First-principles data

## PtIrNi in P4mm
r2SCAN meta-GGA results
remark: metallic, and in good metals electrons carry most of the heat
bulk over shear modulus: 2.01
longitudinal sound speed: 4.92 km/s
transverse sound speed: 2.69 km/s
mean sound speed: 3.00 km/s
Debye temperature: 376 K
minimum lattice thermal conductivity: 1.0 W/(m K)

## Y2AgZn3Ga4 in P-4m2
r2SCAN meta-GGA results
remark: metallic, and in good metals electrons carry most of the heat
bulk over shear modulus: 2.12
longitudinal sound speed: 4.55 km/s
transverse sound speed: 2.45 km/s
mean sound speed: 2.74 km/s
Debye temperature: 309 K
minimum lattice thermal conductivity: 0.76 W/(m K)

## AlGa4Pd3Ca2 in P-4m2
r2SCAN meta-GGA results
remark: metallic, and in good metals electrons carry most of the heat
bulk over shear modulus: 3.47
longitudinal sound speed: 4.42 km/s
transverse sound speed: 2.02 km/s
mean sound speed: 2.27 km/s
Debye temperature: 254 K
minimum lattice thermal conductivity: 0.66 W/(m K)

## Zn2Mg9Ca in I4_1/amd
r2SCAN meta-GGA results
remark: metallic, and in good metals electrons carry most of the heat
bulk over shear modulus: 1.37
longitudinal sound speed: 5.78 km/s
transverse sound speed: 3.51 km/s
mean sound speed: 3.88 km/s
Debye temperature: 409 K
minimum lattice thermal conductivity: 0.89 W/(m K)

## Pt2La2Ca in P4/mbm
r2SCAN meta-GGA results
remark: metallic, and in good metals electrons carry most of the heat
bulk over shear modulus: 4.33
longitudinal sound speed: 3.20 km/s
transverse sound speed: 1.34 km/s
mean sound speed: 1.52 km/s
Debye temperature: 151 K
minimum lattice thermal conductivity: 0.37 W/(m K)

## Fe12P5 in R32
r2SCAN meta-GGA results
remark: metallic, and in good metals electrons carry most of the heat
bulk over shear modulus: 2.02
longitudinal sound speed: 6.29 km/s
transverse sound speed: 3.44 km/s
mean sound speed: 3.83 km/s
Debye temperature: 510 K
minimum lattice thermal conductivity: 1.5 W/(m K)

## Ir2RuBa4O10 in Cmc2_1
r2SCAN meta-GGA results
bulk over shear modulus: 2.38
longitudinal sound speed: 4.65 km/s
transverse sound speed: 2.41 km/s
mean sound speed: 2.70 km/s
Debye temperature: 327 K
minimum lattice thermal conductivity: 0.87 W/(m K)

## La3SiN in Pnma
r2SCAN+rVV10 results
remark: metallic, and in good metals electrons carry most of the heat
bulk over shear modulus: 3.59
longitudinal sound speed: 4.11 km/s
transverse sound speed: 1.85 km/s
mean sound speed: 2.09 km/s
Debye temperature: 213 K
minimum lattice thermal conductivity: 0.51 W/(m K)